Calculated properties

triclinic Ni2O10P2U [P-1, No. 2] was studied in HSE06, where its magnetic moment equals 0.00 μB per formula unit.
Within r²SCANh, tetragonal Ba7Cu16O16Sr [I-42m, No. 121] is found to have a magnetic moment of 0.00 μB per formula unit.
LiTiP2Se6 [R3] was studied in r²SCAN+rVV10 (remark: the magnetic order is undecided), where its magnetic moment equals 1.0 μB per formula unit.
Within r2SCAN, monoclinic HfMo3O6 [C2/m, No. 12] is found to have a magnetic moment of 0.00 μB per formula unit.
Within r²SCAN+rVV10, ScOI [P4/nmm] is found to have a magnetic moment of 0.00 μB per formula unit.
Zn2Sb6Te4Se5S2 [P-3m1] was studied in r²SCAN+rVV10, where its magnetic moment equals 0.00 μB per formula unit.
tetragonal Cr3F4O2 [P42/mnm, No. 136] was studied in PBE, where its magnetic moment equals 3.80 μB per formula unit.
Within PBE+U, K2Co3ZrF12 [R-3m] (remark: another spin order may be lower) is found to have a magnetic moment of 3.01 μB per formula unit.
rhombohedral B4Mg5 [R-3m, No. 166] was studied in r2SCAN, where its magnetic moment equals 0.00 μB per formula unit.
rhombohedral CrGeMn2S6 [R3, No. 146] was studied in PBEsol, where its magnetic moment equals 6.01 μB per formula unit.
Within OFR2, rhombohedral CoPd3 [R-3m, No. 166] is found to have a magnetic moment of 2.90 μB per formula unit.
Within r2SCAN, tetragonal GeSi2Sn [I-42d, No. 122] is found to have a magnetic moment of 0.00 μB per formula unit.
orthorhombic F7Pb2Sb [Cmc21, No. 36] was studied in r2SCAN, where its magnetic moment equals 0.00 μB per formula unit.
Within r²SCAN+rVV10, trigonal BePt2 [P-3m1, No. 164] is found to have a magnetic moment of 0.00 μB per formula unit.
trigonal MgNpO6Pt [P-31c, No. 163] was studied in r2SCAN, where its magnetic moment equals 1.00 μB per formula unit.
Within r2SCAN, infinite-layer LaO2Pd is found to have a magnetic moment of 0.00 μB per formula unit.
Within MS-B86bl, tetragonal MnP2V3 [I4mm, No. 107] (remark: another spin order may be lower) is found to have a magnetic moment of 3.51 μB per formula unit.
Within r²SCAN+rVV10, MgCd5As4 [Pmmn] is found to have a magnetic moment of 0.00 μB per formula unit.
orthorhombic In5Ru6W [Cmmm, No. 65] was studied in r2SCAN, where its magnetic moment equals 0.00 μB per formula unit.
Within r2SCAN, rhombohedral AsLiSn [R3m, No. 160] is found to have a magnetic moment of 0.00 μB per formula unit.
Within PBEsol, YScS3 [Cmcm] is found to have a magnetic moment of 0.00 μB per formula unit.
monoclinic GeNaS4Y [P21, No. 4] was studied in r2SCAN, where its magnetic moment equals 0.00 μB per formula unit.
triclinic Al3Ge2K3LiNa3O12 [P1, No. 1] was studied in r2SCAN, where its magnetic moment equals 0.00 μB per formula unit.
rhombohedral Ca6MoO12W [R-3, No. 148] was studied in r2SCAN, where its magnetic moment equals 0.00 μB per formula unit.
Within r2SCAN, monoclinic BaCuFeSe3 [C2/m, No. 12] is found to have a magnetic moment of 0.00 μB per formula unit.
Within PBEsol, tetragonal FeMgMnV [P42/mmc, No. 131] (remark: doubtful; another spin order may be lower) is found to have a magnetic moment of 2.00 μB per formula unit.
Within AM05, monoclinic MnO4Pd [P21/c, No. 14] is found to have a magnetic moment of 0.00 μB per formula unit.
monoclinic Cs4IrO3S [Cm, No. 8] was studied in PBEsol (remark: another spin order may be lower), where its magnetic moment equals 1.00 μB per formula unit.
Mg2HgF6 [P-31m] was studied in r²SCAN+rVV10, where its magnetic moment equals 0.00 μB per formula unit.
Within r²SCAN+U, double perovskite La2LiO6Ru is found to have a magnetic moment of 0.00 μB per formula unit.
Within BEEF-vdW, hexagonal Mn3Sn [P63/mmc, No. 194] is found to have a magnetic moment of 2.39 μB per formula unit.
Within PBEsol, CoNi2Cu2 [C2] (remark: another spin order may be lower) is found to have a magnetic moment of 2.48 μB per formula unit.